Simulation summary

Compound & Symmetry & Functional & Result \\
\hline
Ga$_3$MgY$_2$ & Fmmm & r2SCAN & cell volume 1018 Å³; number of formula units Z 8 \\
GeO$_6$PbSr$_2$ & P4/mmm & MACE-MPA-0 (machine-learned potential) & cell volume (Z = 1) 137.7 Å³; volume per atom 13.77 Å³ \\